PBEsol run on NbZrCu₂ intermetallic [P4mm] finished: cell volume V = 63.13 Å³, number of formula units Z = 1
rMS-RPBEl run on osmium arsenide (Os₃As₂) [P3̄m1] finished: cell volume V = 76.66 Å³, number of atoms in the cell = 5
r2SCAN+rVV10 run on GeNb₇S₁₆ [P1̄] finished: cell volume V = 960.0 Å³, number of formula units Z = 2, volume per atom = 20.00 Å³
HSE06 run on Nb₂PtCu intermetallic [I4/mmm] finished: cell volume V = 123.9 Å³, number of atoms in the cell = 8
PBEsol+D3(BJ) run on CI₃F [Pnma] finished: cell volume V (20 atoms) = 558.3 Å³
PBE run on SnGe₂Si₁₁C₂ [Cm] finished: cell volume V = 607.9 Å³, number of formula units Z = 2
HSE06+D3 run on Nd2GeI2 [P-3m1] finished: cell volume V = 168.1 Å³, number of atoms in the cell = 5
r2SCAN+D3(BJ) run on ScB₅N₆ [P3m1] finished: cell volume V (12 atoms) = 125.8 Å³
r2SCAN run on WRe₄Al intermetallic [F4̄3m] finished: cell volume V (Z = 4) = 377.8 Å³, volume per atom = 15.74 Å³
PBEsol run on MgHfAgZn [F-43m] finished: cell volume V = 280.7 Å³, number of formula units Z = 4, volume per atom = 17.54 Å³
SevenNet-0 (machine-learned potential) run on TbSH [P4/nmm] finished: cell volume V = 94.91 Å³, number of formula units Z = 2, volume per atom = 15.82 Å³
Stillinger-Weber (force field) run on cadmium zinc selenide (CdZnSe₂) [P3m1] finished: cell volume V = 100.4 Å³, number of formula units Z = 1
PBEsol run on LiVF3 [P63/mmc] (remark: not the ground state) finished: cell volume V (Z = 2) = 161.6 Å³
r2SCAN+U run on titanium oxide (Ti₃O₅) [Cc] finished: cell volume V = 349.8 Å³, number of formula units Z = 4
GFN1-xTB (tight binding) run on ordered W₀.₂₅Mo₀.₇₅S₂ [Pmm2] (remark: doubtful: it relaxed to a cell whose proportions differ from the given one's by over 8%) finished: cell volume V = 210.9 Å³, number of atoms in the cell = 12, volume per atom = 17.58 Å³
TM run on A15 Mo3Sn [Pm-3n] finished: cell volume V (Z = 2) = 131.3 Å³, volume per atom = 16.41 Å³